Simulation summary

r²SCAN+rVV10 with HSE06 band edges predicts that CaO(100) deposited on CaBr₂(100) has a valence offset (film less substrate) of 3.45 eV and a conduction offset (film less substrate) of 2.88 eV. HSE06 + SOC predicts that p-type transport in Se₂S (C2) has a Seebeck coefficient at 900 K (doping 1e+18 per cm³) of 718 μV/K, a Seebeck coefficient at 900 K (doping 1e+19 per cm³) of 520 μV/K, a Seebeck coefficient at 900 K (doping 1e+20 per cm³) of 322 μV/K and a Seebeck coefficient at 900 K (doping 1e+21 per cm³) of 134 μV/K. DFT-HSE06 gives hcp Au (P63/mmc) (started as hcp) (remark: doubtful: it includes the strain energy of another functional's geometry) an energy relative to the fcc structure of 27.98 meV/atom. r²SCAN+U predicts that FeSbO₄(131) (Cmmm) (top layer O, then O and FeSb, from the bulk band edges) has a surface ionization energy of 7.10 eV. DFT-r2SCAN predicts that the 193Ir nuclear gamma resonance (NGR) spectrum of Zr₆Ru₅Ir (Immm) has an isomer shift against Ir metal (Ir) of 1.48 mm/s. DFT-r2SCAN gives Ti₅Ga (P6̄2m) a plasma frequency of 2.63 eV, a rms Fermi velocity of 2.37 ×10⁵ m/s, a resistivity times mean free path of 17.4 ×10⁻¹⁶ Ω m², a lowest plasma frequency of 2.48 eV, a highest plasma frequency of 2.92 eV and a resistivity times mean free path along best axis of 15.0 ×10⁻¹⁶ Ω m². DFT-r2SCAN gives PdCu₂Zn (I4̄m2) an absorption of a small sphere in water (400 to 700 nm) of 24 μm²/μm³ and an absorption of a small sphere in water (700 to 1350 nm) of 3.7 μm²/μm³. SevenNet-l3i5 (machine-learned potential) predicts that Ti4MoWC4 (Pm) has an energy of formation of -0.65 eV/atom.